First-principles data

Crystal & Symmetry & Functional & Result \\
\hline
ordered Al0.5Ga0.5S & Cm & rVV10 & unit cell volume (24 atoms) 539.5 Å³ \\
Cu2MgSiSe3S & Cm & DFT-r2SCAN & unit cell volume 336.5 Å³; number of atoms in the cell 16 \\